formula & symmetry & method & remark & magnetic moment [μB/formula unit] \\
\hline
RhZnSb & F-43m & r2SCAN+rVV10 & - & 0.00 \\
MnPtNi2 & Pmm2 & GGA-PBEsol & another spin order may be lower & 4.80 \\
BiPtAlSe4 & P4/nmm & r2SCAN+rVV10 & - & 0.00 \\
Y4NiSb & P21/m & r2SCAN meta-GGA & - & 0.77 \\
Bi3InSi6O18 & P3 & r2SCANh & - & 0.00 \\
BaMg2P2 & P-3m1 & r2SCAN+rVV10 & - & 0.00 \\
Co2Fe & I4/mcm & GGA-PBEsol & another spin order may be lower & 4.68 \\
LaCo2Cu & Pmmn & r2SCAN meta-GGA & - & 0.00 \\